Calculated properties

rutile tin(IV) oxide (space group P4_2/mnm), -3% (001) biaxial strain by rigid-ion Morse (force field) → E_strained − E_unstrained 28.94 meV/atom, avg. in-plane stress (+ = tension) -13.43 GPa
cubic perovskite lanthanum aluminium oxide, -3% axial strain in the [110] direction by PBE+D4 → E_strained − E_unstrained 11.59 meV/atom, σ (uniaxial, tension positive) -11.38 GPa
Al3 B1 N2 P2 (space group P-4m2), +0.8% axial strain in the [001] direction by MACE-MPA-0+D3(BJ) (machine-learned potential) → E_strained − E_unstrained 0.306 meV/atom, σ (uniaxial, tension positive) 0.992 GPa
epsilon-dititanium nitride, +3.6% (001) biaxial strain by GFN1-xTB (tight binding) → E_strained − E_unstrained 26.47 meV/atom, avg. in-plane stress (+ = tension) 8.812 GPa
zincblende germanium carbide, +3.6% [111] uniaxial strain, lateral dimensions fixed by LDA (remark: doubtful: it includes the strain energy of another functional's geometry) → E_strained − E_unstrained 42.16 meV/atom
Ruddlesden-Popper distrontium titanate, -2% (001) biaxial strain by rigid-ion Morse (force field) → E_strained − E_unstrained 7.175 meV/atom, avg. in-plane stress (+ = tension) -4.344 GPa
Al1 N3 Sc1 Y1 (space group P3m1), -3% (0001) biaxial strain by SevenNet-l3i5 (machine-learned potential) → E_strained − E_unstrained 26.04 meV/atom, avg. in-plane stress (+ = tension) -12.50 GPa
ordered Sn0.5Si0.5O2 (space group I-4), -3.6% [001] uniaxial strain, lateral dimensions fixed by r2SCAN → E_strained − E_unstrained 3.204 meV/atom, σ (uniaxial, tension positive) -1.192 GPa
wurtzite ZnO (space group P63mc), +2.25% uniaxial strain along [0001], other dimensions held by Tersoff (force field) → E_strained − E_unstrained 4.043 meV/atom, σ (uniaxial, tension positive) 4.860 GPa
rocksalt lanthanum monophosphide (space group Fm-3m), -0.75% axial strain in the [001] direction by MACE-MPA-0 (machine-learned potential) → E_strained − E_unstrained 0.705 meV/atom, σ (uniaxial, tension positive) -1.097 GPa
Cd1 Cs4 F12 Ni3 (space group R-3m), +1.2% (0001) biaxial strain by PET-OMat-S+D3(BJ) (machine-learned potential) → E_strained − E_unstrained 1.269 meV/atom, avg. in-plane stress (+ = tension) 0.979 GPa
2H-MoSSe (space group P6_3mc), +2% (0001) biaxial strain by GFN1-xTB (tight binding) (remark: doubtful: it relaxed to a cell whose proportions differ from the given one's by over 8%) → E_strained − E_unstrained 7.760 meV/atom, avg. in-plane stress (+ = tension) 3.180 GPa
zincblende aluminium arsenide, -2% (111) biaxial strain by PET-MAD-S 1.6+D3(BJ) (machine-learned potential) → E_strained − E_unstrained 9.102 meV/atom, avg. in-plane stress (+ = tension) -3.347 GPa
Cs2PtI6 (space group Fm-3m), +1.2% biaxial strain in the (001) plane by SevenNet-l3i5+D3(BJ) (machine-learned potential) → E_strained − E_unstrained 0.453 meV/atom, avg. in-plane stress (+ = tension) 0.145 GPa
barium trisulfide (space group P-42_1m), -3% (110) biaxial strain by PET-OMat-S (machine-learned potential) → E_strained − E_unstrained 12.94 meV/atom, avg. in-plane stress (+ = tension) -2.826 GPa
Al1 Ga1 N1 P1 (space group P3m1), -1% (0001) biaxial strain by PBE → E_strained − E_unstrained 2.137 meV/atom, avg. in-plane stress (+ = tension) -2.237 GPa
hexagonal diamond elemental silicon, +2.4% axial strain in the [11-20] direction by PBEsol → E_strained − E_unstrained 5.670 meV/atom, σ (uniaxial, tension positive) 3.677 GPa
zincblende gallium monoarsenide, -1.5% (111) biaxial strain by PBEsol → E_strained − E_unstrained 5.371 meV/atom, avg. in-plane stress (+ = tension) -2.540 GPa
ordered MoS0.75Se0.75Te0.5 (space group Pm), -3% (001) biaxial strain, out-of-plane dimension fixed by PET-MAD-S 1.6+D3(BJ) (machine-learned potential) → E_strained − E_unstrained 23.32 meV/atom, avg. in-plane stress (+ = tension) -6.504 GPa
As2 B1 Ga1 (space group R3m), +3% [0001] uniaxial strain, lateral dimensions fixed by PBEsol → E_strained − E_unstrained 10.72 meV/atom, σ (uniaxial, tension positive) 6.279 GPa
antifluorite dimagnesium stannide, +1% (001) biaxial strain by PET-OMat-S (machine-learned potential) → E_strained − E_unstrained 0.848 meV/atom, avg. in-plane stress (+ = tension) 0.534 GPa
alpha-quartz SiO2 (space group P3121), +1.2% biaxial strain in the (0001) plane by PBE → E_strained − E_unstrained 0.966 meV/atom, avg. in-plane stress (+ = tension) 0.960 GPa
BeTe (space group F-43m), +0.8% biaxial strain in the (001) plane by PBEsol+D3 → E_strained − E_unstrained 0.842 meV/atom, avg. in-plane stress (+ = tension) 0.815 GPa
fluorite calcium difluoride, +2% (001) biaxial strain, out-of-plane dimension fixed by PET-OMat-S+D3(BJ) (machine-learned potential) → E_strained − E_unstrained 6.662 meV/atom, avg. in-plane stress (+ = tension) 3.729 GPa